| formula | theory | remark | result |
|---|---|---|---|
| NiAl(110) [Pm-3m]/HfN(100) [Fm-3m] interface | r²SCAN+rVV10 | - | work of separation 2.42 J/m²; shortest distance across 1.99 Å; contact potential 2.74 eV |
| RbTbS₂(10-14) [R-3m]/SiO₂(100) [I-42d] interface | r²SCAN+rVV10 | - | work of separation 0.607 J/m²; shortest distance across 2.13 Å; interface dipole -2.17 eV |
| BaTiO₃(11-20) [R3m]/BaSrTi₂O₆(100) [I4mm] [perovskite (110)] interface | r²SCAN+rVV10 | - | work of separation 2.89 J/m²; shortest distance across 1.93 Å |
| Ir(111)–BaWO₄(101) interface | r²SCAN+rVV10 | this method failed a lab check: a work of adhesion's change between two substrates | work of separation 0.61 J/m²; work of adhesion (at most twice the metal's surface energy) 0.61 J/m²; contact angle 142 degrees |
| Al(111) [Fm-3m]/FeSn₂(100) [I4/mcm] interface | r²SCAN+rVV10 | - | work of separation 2.61 J/m²; shortest distance across 2.42 Å; contact potential 0.173 eV |
| Pnma MoO3(100) on P42/ncm AuBr(001) | r²SCAN+rVV10 | - | work of separation 0.195 J/m²; shortest distance across 3.00 Å; interface dipole 1.65 eV |
| I4/mmm Pt2Si(112) on I4/m Nb5Se4(100) | r²SCAN+rVV10 | - | work of separation 0.85 J/m²; shortest distance across 2.39 Å; contact potential 1.29 eV |
| TaAs₂(20-1) [C2/m]/CaAg(001) [Cmcm] interface | r²SCAN+rVV10 | - | work of separation 2.08 J/m²; shortest distance across 2.55 Å; contact potential 2.19 eV |
| LaTe(100) [Fm-3m]/CdCl₂(0001) [R-3m] interface | r²SCAN+rVV10 | this method failed a lab check: work of separation | work of separation 0.343 J/m² |
| NiGe(101) [Pnma]/YOF(0001) [R-3m] interface | r²SCAN+rVV10 | this method failed a lab check: work of separation | work of separation 0.34 J/m² |
| AgMg(110)–LiCl(001) interface | r²SCAN+rVV10 | this method failed a lab check: a work of adhesion's change between two substrates | work of separation 0.25 J/m²; work of adhesion (at most twice the metal's surface energy) 0.25 J/m²; contact angle 141 degrees |
| ScGe(010) [Cmcm]/LaLuO₃(100) [Pnma] interface | r²SCAN+rVV10 | this method failed a lab check: work of separation | work of separation 1.50 J/m² |